First-principles data

According to DFT (PBEsol), MgZnS2 (Cm, No. 8) has a volume of the conventional unit cell of 333.3 Å³ and a number of formula units Z of 4.
At the r2SCAN+rVV10+SOC level, Ta3SiC (Cmcm, No. 63) shows a volume of the conventional unit cell of 281.1 Å³, a number of formula units Z of 4 and a volume per atom of 14.06 Å³.